First-principles data

RaC2O4·H2O in C2/m was studied in r2SCAN, where its mean electron mass equals 2.80 m_e.
Co9Ti2Ta in P-3m1 was studied in HSE06, where its density of states within about 0.4 eV of the Fermi level equals 0.357 states/eV per atom and its highest zone-centre vibration of the computed cell equals 321.9 cm⁻¹.